Simulation summary

tetragonal Ba2MgAu3Al4 in P-4m2, #115
functional: r²SCAN
energy of formation: -0.52 eV per atom